Computed values

r²SCAN gives monoclinic AuCuNi8 (C2/m, No. 12) a unit cell volume of 227.3 Å³ and a number of formula units Z of 2.
MACE-MPA-0 (machine-learned potential) predicts that orthorhombic SnZrHf6O16 (Amm2, No. 38) has a conventional cell volume (48 atoms) of 550.8 Å³ and a volume per atom of 11.48 Å³.